Calculated properties

- NbNiGe in Pnma: r2SCAN meta-GGA calculated electronic band gap 0.00 eV
- Ca2BiRhO6 in P21/c: r2SCAN meta-GGA absolute value of the nuclear quadrupole coupling constant of bismuth 65.7 MHz, frequency of the uppermost Bi NQR line 10.8 MHz, EFG Vzz (Rh) -4.16 ×10²¹ V/m², quadrupole asymmetry parameter for rhodium 0.61
- PbSn2Te3(1 0 0) slab in Immm, d_slab = 4.5 Å: HSEsol+SOC (remark: doubtful: it includes the strain energy of another functional's geometry) surface energy per unit area 0.22 J/m²
- LaI2F in P63/mmc: r2SCAN+rVV10 K/G 1.91, longitudinal speed of sound 2.87 km s⁻¹, transverse sound velocity 1.59 km s⁻¹, average sound velocity 1.78 km s⁻¹, Debye temperature (ΘD) 168 K, amorphous limit of the lattice thermal conductivity 0.34 W/m·K
- Sc6PtSe5(0 1 0) slab in C2/m, d_slab = 5.7 Å: r2SCAN meta-GGA surface electron affinity χ 2.95 eV
- Ti3Pt4 in I4/mmm, in the unit cell of Ti3Cu4: DFT (PBEsol) DOS near EF (about ±0.2 eV) 0.732 states/eV per atom
- Y5Co2O12 in P1: r2SCAN+U shifted to the HSE06 gap calculated absorption onset relative to the band gap 0.03 eV, direct-transition absorption onset at α = 10 × 10⁴ cm⁻¹ 2.03 eV, linear absorption coefficient (direct transitions, 589 nm) 15 per μm, theoretical maximum power conversion efficiency of a 0.5 μm thick solar cell from direct absorption 26.2 %
- NbIrAuZn in P4mm: r2SCAN meta-GGA R at λ = 450 nm 53 %, R at λ = 550 nm 58 %, R at λ = 633 nm 55 %, R at λ = 650 nm 55 %
- ScHf in R-3m: r2SCAN meta-GGA Sc 3d orbital occupancy per atom 1.8, centre of gravity of the occupied Sc 3d states with respect to the Fermi energy -1.10 eV, Hf 5d orbital occupancy per atom 3.1, centre of gravity of the occupied Hf 5d states with respect to the Fermi energy -1.51 eV
- Na3Ni5O10 in P-1: r2SCAN+U magnetic moment 0.00 μ_B/atom
- ZnTe in F-43m: r2SCAN+D4 bulk modulus K 51 GPa; vs measured: bulk modulus = 52.8 GPa (zincblende, low-temperature limit)
- Ba3La4O9 in R3, P substituting for O (site 3 of 3), 1 in 18: HISS calculated E_gap (HOMO-LUMO) 1.629 eV, total spin moment per cell 1 μB, maximum local spin moment 0.646 μB
- Y2Rh6Si in Fm-3m: r2SCAN meta-GGA (remark: metallic, and in good metals electrons carry most of the heat) K/G 3.28, longitudinal speed of sound 5.18 km s⁻¹, transverse sound velocity 2.41 km s⁻¹, average sound velocity 2.71 km s⁻¹, Debye temperature (ΘD) 318 K, amorphous limit of the lattice thermal conductivity 0.86 W/m·K
- Sr2MgH6 in P-3m1, Cu incorporated on the Mg sublattice: r2SCAN with HSE06 band edges (remark: further charges may be stable) luminescence band width at 300 K for capture of a hole by the defect with charge -1 0.69 eV
- Ba2ScGaS5 in Cmc21: r2SCAN+rVV10 hole effective mass along b 1.3 m_0, hole effective mass along [001] 2.4 m_0, a-axis hole mass mh,a 2.6 m_0
- La2Zn2O5 in Pnma, N incorporated on the O sublattice, on the 4c site with fractional coordinates (0.4, 0.25, 0.88): r2SCAN with HSE06 band edges (remark: further charges may be stable) no-phonon line energy for electron trapping by the defect in charge state 0 3.09 eV, relaxation energy for electron capture in charge state 0 0.74 eV, ⟨ħω⟩ (e⁻ capture, initial q = 0) 51 meV, lower-bound estimate of the Huang–Rhys parameter S for electron trapping in charge state 0 14.6, configuration-coordinate crossing-point barrier for electron capture by the 0 charge state 1.85 eV, peak photon energy emitted if electron capture by the 0 charge state is radiative 2.35 eV
- Ho4Ni13C4 in Cmmm: r2SCAN meta-GGA absorption cross section per unit volume of a small sphere in water from 400 to 700 nm 18 μm²/μm³, absorption cross section per unit volume of a small sphere in water from 700 to 1350 nm 5.7 μm²/μm³
- ZnFeSi2O6 in C2/c, temp. 300 K: r2SCAN+U median group velocity of heat-carrying phonons along the direction of highest thermal conductivity 2.7 km s⁻¹, median phonon lifetime (heat-carrying modes, κ_max direction) 7.6 ps
- ZrCuAg in P4/nmm: r2SCAN+SOC average volume per atom 17.3 Å³/atom
- beta-Na2S2: r2SCAN meta-GGA shear modulus μ 16.8 GPa, modulus of elasticity 42.0 GPa, Poisson's coefficient ν 0.25, ρ_calc 2.08 g/cm3, bulk modulus 27.7 GPa, Ranganathan–Ostoja-Starzewski anisotropy index 0.23; vs measured: density = 2.05 g/cm³ (β, Li2O2 type)
- Ca2Pt3AuSi4 in P-4m2: r2SCAN meta-GGA Pt 5d orbital occupancy per atom 9.0, centre of gravity of the occupied Pt 5d states with respect to the Fermi energy -4.35 eV, Au 5d orbital occupancy per atom 9.6, centre of gravity of the occupied Au 5d states with respect to the Fermi energy -5.78 eV, Si 3p orbital occupancy per atom 3.1, centre of gravity of the occupied Si 3p states with respect to the Fermi energy -3.95 eV
- clinopyroxene CaZnGe2O6 in C2/c, interstitial H: HSE06 hybrid DFT (+/−) defect level above the top of the valence band 3.99 eV, (+/−) defect level below the bottom of the conduction band 0.51 eV
- amorphous Al78Hf11Ti11 oxide: r2SCAN+rVV10 (remark: a learned potential made the glass) volumetric mass density 4.209 g/cm3, modulus of elasticity 152.550 GPa, average cation CN 4.974, average bond length d_avg 1.874 Å, formation energy -3.298 eV per atom
- YPtAl3 in I4mm: r2SCAN meta-GGA average volume per atom 19.0 Å³/atom